Compound  Symmetry  System  Theory  Remark  Result
Ba6Te5Se  C2/m  evaluated at temperature T = 600 K  r2SCAN+rVV10  -  median free path (heat carriers) 15 nm; median speed (heat carriers) 1.6 km/s; median lifetime (heat carriers) 8.3 ps
Zn2Hg4S3Se3  P3m1  (0001) in-plane biaxial strain of -0.75%  DFT (PBEsol)  -  lowest optical phonon at the zone centre (negative if imaginary) 17.10 cm⁻¹
AlCuSrBa  R3m  -  r2SCAN+rVV10  -  absorption of a small sphere in water (400 to 700 nm) 53 μm²/μm³; absorption of a small sphere in water (700 to 1350 nm) 5.8 μm²/μm³
PdAuSb  P2_13  -  OFR2  -  formation energy -0.17 eV/atom
InTe  R3m  -  r2SCAN and r2SCAN+rVV10  -  static dielectric constant 10.7
PbIrNb  F-43m  -  DFT (r2SCAN)  -  density 13.13 g/cm³; mean distance to the nearest neighbour 2.725 Å; lattice constant a 6.292 Å; mean distance from the Pb site to its 4 nearest neighbours 2.725 Å
Co5Si  C2/m  -  r2SCAN+SOC  -  magnetic anisotropy constant 0.41 MJ/m³; magnetic anisotropy energy 0.033 meV per magnetic atom; magnetic anisotropy field 0.68 T; magnetic hardness parameter 0.47; bound on the energy product 449 kJ/m³; spin magnetisation 1.51 T
film of InS (010) (Pnnm) on BeTe (110) (F-43m)  -  -  r2SCAN+rVV10  -  work of separation 0.931 J/m²; shortest distance across 2.02 Å; interface dipole 0.981 eV
AlAu2Sr  Pnma  -  DFT (r2SCAN)  -  volume 22.3 Å³/atom
SnHgAg2Te2Se2  Fmm2  -  r2SCAN+SOC  The undoped crystal's own electrons and holes change the coefficient by 10 μV/K or more up to 10¹⁹ per cm³ at 300 K, up to 10²⁰ at 600 K and up to 10²⁰ at 900 K, and the second set's often at heavier doping and lower temperature too. Those values, of which some even have their sign reversed, hang on the overlap, and on giving electrons and holes the same relaxation time. r2SCAN can close a real gap. HSE06 gives these bands a gap of 0.12 eV  undoped Seebeck coefficient (300 K) -27 μV/K; undoped Seebeck coefficient (600 K) -36 μV/K; undoped Seebeck coefficient (900 K) -38 μV/K
MgCo2P2O8 (0 1 1)  P2_1/c  O termination above Co, O, P and O, from the bulk band edges  r2SCAN+U  -  surface ionization energy 7.39 eV
NiMnZr4P2  Pm  -  DFT (r2SCAN)  -  elastic constant (C11) 269 GPa; elastic constant (C12) 90.0 GPa; elastic constant (C13) 82.7 GPa; elastic constant (C22) 245 GPa; elastic constant (C23) 104 GPa; elastic constant (C33) 216 GPa
CrV2S4Se2  P3m1  -  rev-vdW-DF2  -  lattice constant a 3.169 Å; lattice constant c 18.70 Å; density 4.492 g/cm³; mean distance to the nearest neighbour 2.374 Å
Nb5Ir4Ga  P4/mmm  -  DFT (r2SCAN)  -  nearest neighbours (Nb–Ir) 2.77 Å; nearest neighbours (Ga–Ga) 2.86 Å
Zn2SrSb2  P-3m1  Zn_Sb, at the allowed chemical potentials that minimize its formation energy  r2SCAN+rVV10 with HSE06 band edges  -  formation energy with Fermi level in mid gap 2.04 eV
Pt4Ca5  C2/m  -  SevenNet-0 (machine-learned potential)  without LO-TO splitting  highest zone-center phonon 237 cm-1
Cs3Rb2NpS6  C2/m  -  r2SCAN shifted to the HSE06 gap+SOC  -  refractive index at long wavelengths 2.16; electronic permittivity 4.67; refractive index at 589 nm 2.24; birefringence at long wavelengths 0.059; birefringence at 589 nm 0.072; onset of direct absorption at 1 per μm 1.73 eV
Co11Mn4Ge5  R-3m  -  DFT (r2SCAN)  -  mean Bader charge (Mn) 0.60 e; mean Bader charge (Co) -0.18 e; mean Bader charge (Ge) -0.09 e
TaScC  Pmmn  -  DFT (r2SCAN)  -  absorption of a small sphere in water (400 to 700 nm) 20 μm²/μm³; absorption of a small sphere in water (700 to 1350 nm) 5.7 μm²/μm³
SnY2N  R-3m  -  DFT (r2SCAN)  -  resistivity times mean free path along worst axis 69.6 ×10⁻¹⁶ Ω m²
MoWSe4  P-6m2  -  r2SCAN+rVV10  -  nearest neighbours (Mo–Se) 2.53 Å; nearest neighbours (W–Se) 2.53 Å
C10H16N2O3Te4  C2/c  -  r2SCAN+rVV10  -  volume 12.8 Å³/atom
InCuSb2S5  Cmc2_1  -  r2SCAN shifted to the HSE06 gap  -  calculated onset above band gap 0.44 eV; onset of direct absorption at 10 per μm 2.27 eV; direct absorption at 589 nm 2.3 per μm; efficiency of an ideal solar cell 0.5 μm thick by direct absorption 17.8 %
SnAu4MgSc2  R-3m  -  DFT (r2SCAN)  -  interband ε2 (3 eV) 12; interband ε2 (5 eV) 7.3
Rb3AuTe2  R-3c  -  r2SCAN+rVV10  -  electron density of states mass 0.42 m_e; effective density of conduction states at 300 K 6.9e+18 per cm³; distance to the next conduction band 0.65 eV; hole mass 7.8 m_e; hole density of states mass 15 m_e; effective density of valence states at 300 K 1.4e+21 per cm³
Sn2AlMgBa  I-4m2  -  DFT (r2SCAN)  -  plasma frequency 3.81 eV; rms Fermi velocity 6.18 ×10⁵ m/s; resistivity times mean free path 22.8 ×10⁻¹⁶ Ω m²; lowest plasma frequency 2.95 eV; highest plasma frequency 5.12 eV; resistivity times mean free path along best axis 13.7 ×10⁻¹⁶ Ω m²
TlHgY  P-3m1  -  DFT (r2SCAN)  -  electrons per atom (filled shells, Tl 6p) 2.3; band centre from the Fermi level (filled shells, Tl 6p) -3.00 eV
RuLaCa2O6  P2_1/c  -  DFT (r2SCAN)  -  electrons per atom (filled shells, La 5d) 1.2; band centre from the valence band top (filled shells, La 5d) -2.94 eV; electrons per atom (filled shells, La 4f) 0.3; band centre from the valence band top (filled shells, La 4f) -1.84 eV; electrons per atom (filled shells, Ru 4d) 5.5; band centre from the valence band top (filled shells, Ru 4d) -3.98 eV
CdPb4S2Se3  R3m  under an applied pressure of 2 GPa  hybrid DFT (HSE06)  doubtful  calculated smallest direct gap 0.824 eV
TaW3Mo4  Pmmm  -1.5% biaxial strain in the (100) plane  hybrid DFT (HSE06)  doubtful  energy relative to the unstrained cell 13.49 meV/atom
Al2HgPo4  I-4  -  r2SCAN+rVV10  -  electron mass (in the ab plane) 0.058 m_e; electron mass (along c) 0.16 m_e
AlPd6W  P4/mmm  -  DFT (r2SCAN)  metallic, and in good metals electrons carry most of the heat  bulk over shear modulus 2.38; longitudinal sound speed 5.18 km/s; transverse sound speed 2.69 km/s; mean sound speed 3.01 km/s; Debye temperature 366 K; minimum lattice thermal conductivity 0.98 W/(m K)